First-principles data

PBEsol, quasi-harmonic to first order, at constant pressure run on TaSb [P-6m2, hexagonal] finished: heat capacity at constant pressure at 300 K by PBEsol = 48.2 J/(mol K)
PBEsol, harmonic run on LiN3 [C2/m] finished: ratio of the lowest phonon gap's upper edge to its lower (1 if there is no gap) by PBEsol = 4.24, zero-point energy by PBEsol = 87.5 meV per atom, vibrational entropy at 298 K by PBEsol = 82.0 J/(mol K), harmonic heat capacity at 298 K by PBEsol = 75.6 J/(mol K)